Calculated properties

| formula | symmetry | functional | CIELAB lightness | a* (CIELAB colour) | CIE 1976 b* coordinate | C* value in CIELAB color space |
|---|---|---|---|---|---|---|
| La4YC10 | Fmmm | DFT-r2SCAN | 87 | 0.00 | 60 | 60 |
| Cu2 Pd1 Si1 Sr1 | Imm2 | DFT-r2SCAN | 78 | 0.00 | 2 | 2 |
| Al1 Hf2 Mn2 | P4/mbm | DFT-r2SCAN | 79 | 0.00 | 3 | 3 |
| Ca2 Ni1 Sn3 | Cm | DFT-r2SCAN | 78 | 1 | 0.00 | 1 |
| Sr4BiAs2 | I-42d | r²SCAN+rVV10 | 58 | -4 | -15 | 16 |
| YRh4ZnGa2 | P4/mmm | DFT-r2SCAN | 77 | -4 | 6 | 7 |
| Ga2 Ni1 Rh1 Y1 | I$\bar{4}$m2 | DFT-r2SCAN | 79 | 1 | 8 | 8 |
| TiO | P-6m2 | r²SCAN+U | 79 | -2 | 0.00 | 2 |
| Bi1 Li1 Se4 Sn2 | P2/m | r²SCAN+rVV10 | 79 | 3 | 4 | 5 |
| La4S7 | I-42m | DFT-r2SCAN | 47 | -2 | -10 | 10 |
| ThZr2Sn | Cmcm | DFT-r2SCAN | 78 | 2 | 1 | 2 |
| Mg1 Pt15 Zn4 | P4/mmm | DFT-r2SCAN | 85 | -5 | 3 | 6 |